Calculated properties

| formula | symmetry | functional | unit cell volume [Å³] | number of formula units Z |
|---|---|---|---|---|
| Mn2NbHf | P4/mmm | r²SCAN | 68.08 | 1 |